First-principles data

CoZrN (space group P4/nmm)
functional: DFT-r2SCAN
unit cell volume (6 atoms): 72.48 Å³
volume per atom: 12.08 Å³

ordered Cd0.5Mg0.5S0.5Se0.5 (space group Pmm2)
functional: PET-OMat-S (machine-learned potential)
unit-cell volume: 105.6 Å³
number of atoms in the cell: 4
volume per atom: 26.41 Å³

Cs2Rb3KAt6 (space group Cm)
functional: N12
unit cell volume: 1363 Å³
number of atoms in the cell: 24

NiPtSi (space group P4/nmm)
functional: DFT-PBEsol
unit cell volume (Z = 2): 75.20 Å³